Crystal & Symmetry & Functional & Remark & Result \\
\hline
triclinic selenium disulfide (SeS₂) & P1, triclinic & r²SCAN+rVV10 and r²SCAN & signs depend on the cell's orientation & piezoelectric stress constant (e11) 0.03 C/m²; piezoelectric stress constant (e12) 0.08 C/m²; piezoelectric stress constant (e13) 0.02 C/m²; piezoelectric stress constant (e14) -0.02 C/m²; piezoelectric stress constant (e15) 0.00 C/m²; piezoelectric stress constant (e16) 0.03 C/m² \\
trigonal Mo₂Se₃S & P3m1, trigonal & r²SCAN+rVV10 and r²SCAN & signs depend on the cell's orientation & piezoelectric stress constant (e15) 0.03 C/m²; piezoelectric stress constant (e22) 0.00 C/m²; piezoelectric stress constant (e31) 0.02 C/m²; piezoelectric stress constant (e33) 0.14 C/m² \\
orthorhombic La₃AlSe₆ & Cmc2₁, orthorhombic & r²SCAN+rVV10 and r²SCAN & signs depend on the cell's orientation & piezoelectric stress constant (e15) 0.05 C/m²; piezoelectric stress constant (e24) -0.04 C/m²; piezoelectric stress constant (e31) -0.06 C/m²; piezoelectric stress constant (e32) -0.14 C/m²; piezoelectric stress constant (e33) -0.05 C/m² \\
tetragonal CdBeTe₂ & P4̄m2, tetragonal & r²SCAN+rVV10 and r²SCAN & signs depend on the cell's orientation & piezoelectric stress constant (e15) -0.01 C/m²; piezoelectric stress constant (e31) 0.01 C/m² \\
monoclinic BaAgAuGeS₄ & C2, monoclinic & r²SCAN+rVV10 and r²SCAN & signs depend on the cell's orientation & piezoelectric stress constant (e34) 0.06 C/m²; piezoelectric stress constant (e36) 0.14 C/m² \\
monoclinic Cs₂Hg₃I₈·H₂O & Cm, monoclinic & r²SCAN+rVV10 and r²SCAN & signs depend on the cell's orientation & piezoelectric stress constant (e11) -0.06 C/m²; piezoelectric stress constant (e12) 0.01 C/m²; piezoelectric stress constant (e13) 0.04 C/m²; piezoelectric stress constant (e15) -0.01 C/m²; piezoelectric stress constant (e24) -0.09 C/m²; piezoelectric stress constant (e26) 0.14 C/m² \\
orthorhombic Cu₂SiSeS₂ & Imm2, orthorhombic & r²SCAN & signs depend on the cell's orientation & piezoelectric stress constant (e15) 0.10 C/m²; piezoelectric stress constant (e24) 0.01 C/m²; piezoelectric stress constant (e31) 0.05 C/m²; piezoelectric stress constant (e32) -0.01 C/m²; piezoelectric stress constant (e33) -0.04 C/m² \\
tetragonal Zr₂Pd₂GaBi & I4̄2d, tetragonal & r²SCAN & signs depend on the cell's orientation & piezoelectric stress constant (e14) -0.19 C/m²; piezoelectric stress constant (e36) -0.11 C/m² \\
La3BeCrS7 & P63 & r²SCAN and HSE06 & signs depend on the cell's orientation & piezoelectric stress constant (e14) -0.14 C/m²; piezoelectric stress constant (e15) 0.15 C/m²; piezoelectric stress constant (e31) 0.04 C/m²; piezoelectric stress constant (e33) -1.15 C/m² \\
La2Si2O7 & P1 & r²SCAN & signs depend on the cell's orientation & piezoelectric stress constant (e21) -0.08 C/m²; piezoelectric stress constant (e22) 0.17 C/m²; piezoelectric stress constant (e23) 0.41 C/m²; piezoelectric stress constant (e24) 0.04 C/m²; piezoelectric stress constant (e25) 0.11 C/m²; piezoelectric stress constant (e26) 0.18 C/m² \\
ZnBeSe2 & I-42d & r²SCAN & signs depend on the cell's orientation & piezoelectric stress constant (e14) -0.08 C/m²; piezoelectric stress constant (e36) -0.11 C/m² \\